Computed values

- NbIr3 in P6_3/mmc: HSE06 softest optical mode frequency at q = 0 (negative if unstable) 118.5 cm^-1
- ZrSiS in P4/nmm, -2% biaxial strain in the (110) plane: PET-OMat-S+D3(BJ) (machine-learned potential) softest optical mode frequency at q = 0 (negative if unstable) 139.2 cm^-1
- Cs2Na2Mg4SbAs3 in I4mm, (001) biaxial strain, ε = -3.6%: r2SCAN softest optical mode frequency at q = 0 (negative if unstable) 53.49 cm^-1, average electronic part of the relative permittivity 6.269, long-wavelength refractive index n∞ averaged over polarisation directions 2.504
- CdZn3TeSe3 in Pm: PBEsol softest optical mode frequency at q = 0 (negative if unstable) 43.34 cm^-1
- Nb3Rh in Pm-3n, +2% biaxial strain in the (111) plane: HSE06 softest optical mode frequency at q = 0 (negative if unstable) 104.7 cm^-1
- CsNaH2I4 in I422: r2SCAN softest optical mode frequency at q = 0 (negative if unstable) -63.87 cm^-1, average electronic part of the relative permittivity 3.289, long-wavelength refractive index n∞ averaged over polarisation directions 1.813, optical anisotropy Δn (ne − no) -0.253
- Sc3HgGa2 in P4/mmm: r2SCAN softest optical mode frequency at q = 0 (negative if unstable) 66.66 cm^-1
- Sc2S2Se in R3m: r2SCAN+D3(BJ) softest optical mode frequency at q = 0 (negative if unstable) 79.36 cm^-1